formula & system & functional & electronic heat capacity coefficient [mJ/(mol K²)] \\
\hline
CrP2 & (100) film, about 7 Å thick, with Mo for the outermost Cr & PBEsol+DMFT & 2.889 \\